orthorhombic AgNO3 in Pbca was studied in r²SCAN, where its single-crystal elastic constant C44 equals 7.3 GPa, its single-crystal elastic constant C55 equals 7.6 GPa and its single-crystal elastic constant C66 equals 13.9 GPa. Within r²SCAN, a (103)-oriented surface of tetragonal CeIr2Si in I41/amd (outermost layer Ce, subsurface Ir, Ce and Si) is found to have a WF of 3.19 eV. GaAlSbAs in R3m was studied in r2SCAN+rVV10, where its DOS at the Fermi level (SOC included) equals 0.00 per eV per atom. monoclinic Ba2Sr5 in C2/m was studied in r²SCAN, where its single-crystal elastic constant C46 equals 0.0 GPa. Within r2SCAN+rVV10, cubic (NH4)2PuCl6 in Fm-3m is found to have a n(N 2p) per atom summed over filled states of 4.2, an occupied N 2p band centre relative to the VBM of -8.81 eV, a n(H 1s) per atom summed over filled states of 0.4, an occupied H 1s band centre relative to the VBM of -8.81 eV, a n(Pu 6d) per atom summed over filled states of 1.6 and an occupied Pu 6d band centre relative to the VBM of -3.03 eV. rhombohedral Ag3Sc3SnSe8 in R-3m was studied in r²SCAN, where its single-crystal elastic constant C11 equals 107 GPa, its single-crystal elastic constant C12 equals 39.0 GPa, its single-crystal elastic constant C13 equals 39.0 GPa, its single-crystal elastic constant C33 equals 76.4 GPa, its single-crystal elastic constant C44 equals 10.2 GPa and its single-crystal elastic constant C14 equals -1.0 GPa. Within r²SCAN, trigonal TiPt3Zn2 in P-3m1 is found to have an energy width ΔE of the hyperbolic window of 0.00 eV and an avg. Im ε_inter for λ from 800 to 2500 nm of 40. hexagonal Ce2Ni12P7 in P-6 was studied in r²SCAN, where its Ce 5d PDOS at EF (states/eV/Ce atom) equals 0.35, its Ce 4f PDOS at EF (states/eV/Ce atom) equals 1.90, its Ni 3d PDOS at EF (states/eV/Ni atom) equals 0.56 and its P 3p PDOS at EF (states/eV/P atom) equals 0.29. Within r²SCAN, tetragonal Nb2W3 in I4/mmm is found to have an ε2 at 0.5 eV excluding the intraband (Drude) term of 56, an ε2 at 0.75 eV excluding the intraband (Drude) term of 38, an ε2 at 1 eV excluding the intraband (Drude) term of 25, an ε2 at 1.25 eV excluding the intraband (Drude) term of 28, an ε2 at 1.5 eV excluding the intraband (Drude) term of 30 and an ε2 at 2 eV excluding the intraband (Drude) term of 24. Within r²SCAN, monoclinic Zr2IrGe2 in C2/m is found to have a ρλ product along the least favorable axis of 37.6 ×10⁻¹⁶ Ω m². Rb2TlCu2F7 in I4/mmm was studied in r²SCAN, where its E_form equals -2.25 eV per atom. Within r²SCAN, tetragonal GdNi2As2 in I4/mmm is found to have a normalized volume derivative of the magnetic moment, (V/M)(dM/dV) of 0.05 and an inverse volume compressibility of 123 GPa. tetragonal ScMgZr2 in P4/mmm was studied in r²SCAN, where its scandium electric field gradient (Vzz) equals 0.24 ×10²¹ V/m², its Sc-site field-gradient asymmetry parameter equals 0.00, its Sc NQCC (absolute value) equals 1.30 MHz, its frequency of the uppermost Sc NQR line equals 0.279 MHz, its magnesium electric field gradient (Vzz) equals -0.61 ×10²¹ V/m² and its Mg-site field-gradient asymmetry parameter equals 0.00. Within HSE, O vacancy in BaTi2O5 in Pnma (site 4c at 0.27 0.25 0.72) (remark: further charges may be stable) is found to have an E(+1/+2) - E_VBM of 3.75 eV and an E_CBM - E(+1/+2) of 0.78 eV. Within r2SCAN+rVV10, V_{Sb} (q = 0) in rhombohedral ScSb3Te6 in R-3m (at the Sb-rich extreme) (remark: ends as Te on Sb's site beside a vacancy of Te) is found to have a formation energy without structural relaxation of 2.27 eV. Within r2SCAN+U, tetragonal FeTiNbO6 in P42nm is found to have a n(Fe 3d) per atom summed over filled states of 5.6, an occupied Fe 3d band centre relative to the VBM of -5.88 eV, a n(Ti 3d) per atom summed over filled states of 1.8, an occupied Ti 3d band centre relative to the VBM of -3.53 eV, a n(Nb 4d) per atom summed over filled states of 2.4 and an occupied Nb 4d band centre relative to the VBM of -4.09 eV. Within r2SCAN+rVV10, monoclinic TlAlBr4 in P2/c is found to have a density of 4.60 g cm⁻³. a Ru2Si/silicon(110) Schottky junction, with Sc segregated at the interface was studied in r2SCAN with HSE06 band edges (remark: this method failed its lab check), where its electron Schottky barrier equals 0.45 eV and its hole Schottky barrier equals 0.67 eV. Co at infinite dilution in cubic NbN was studied in r²SCAN (remark: it replaces Nb), where its solution energy referenced to the solute chemical potential at saturation equals 1.13 eV, its solute-induced volume change equals -2.7 Å³ per solute atom and its magnetic moment of the solute atom equals 2.0 μ_B. Within r2SCAN+D4, a (100)-oriented surface of monoclinic SiSe2 in P21/c is found to have a surface ionization potential of 6.11 eV. Within r2SCAN+rVV10, trigonal BiAuTe in P3m1 is found to have a nearest-neighbour Au–Te distance of 2.86 Å and a nearest-neighbour Bi–Au distance of 2.87 Å. Within GGA-PBEsol, CsLaSTe in R3m (-1.2% biaxial strain in the (0001) plane) is found to have an E_strain of 2.304 meV atom⁻¹ and a mean in-plane stress (negative in compression) of -0.764 GPa. Within r2SCAN+U, monoclinic V(CO3)2 in C2/c is found to have an electron effective mass of 3.80 m0. Within optB88-vdW, orthorhombic LaIBr2 in Cmc21 is found to have a calculated electronic band gap of 2.36 eV. Within r²SCAN, monoclinic Sc2NiGe in P21/m (remark: metallic, and in good metals electrons carry most of the heat) is found to have a Pugh's ratio B/G of 1.79, a longitudinal sound velocity of 5.84 km s⁻¹, a shear sound velocity of 3.30 km s⁻¹, a vm of 3.67 km s⁻¹, a Debye temperature (ΘD) of 419 K and a minimum lattice thermal conductivity κ_min of 1.0 W/m-K. monoclinic KPd2Sb2 in C2/m was studied in r2SCAN+rVV10, where its potassium electric field gradient (Vzz) equals -1.48 ×10²¹ V/m², its K-site field-gradient asymmetry parameter equals 0.63, its K NQCC (absolute value) equals 2.16 MHz, its frequency of the uppermost K NQR line equals 1.15 MHz, its palladium electric field gradient (Vzz) equals 4.25 ×10²¹ V/m² and its Pd-site field-gradient asymmetry parameter equals 0.83. The 237Np Mössbauer spectrum of NpSb in Fm-3m was studied in r2SCAN+rVV10, where its isomer shift at Np nuclei (NpAl2 standard) equals 20 mm/s. Within r2SCAN+rVV10 shifted to the HSE06 gap, Na2AgScCl6 in R3 is found to have a refractive index n (λ → ∞) of 1.77, a high-frequency relative permittivity of 3.14, a real refractive index (589 nm) of 1.81, a birefringence Δn at long wavelengths of 0.001, a birefringence (λ = 589 nm) of 0.002 and an Abbe number of 30. C14H14AgN5O2 in P2/c was studied in r2SCAN+rVV10, where its E_form equals 0.00 eV per atom. Ir3Pt4Cu in P4/mmm (on the lattice of Co3Pt4Cu) was studied in vdW-DF-cx, where its density of states N(E) averaged over approximately EF ± 0.2 eV equals 1.236 states/eV per atom. Within GGA-PBEsol, VO2(B) in C2/m is found to have an intrinsic resistivity at 300 K of 320.0 uOhm cm. Within r²SCAN, Sc4In3Sn in Pmma is found to have a Weiss temperature of 419 K.